First-principles data

- rhombohedral RbSnAs in #160: DFT-LDA E_f -0.39 eV per atom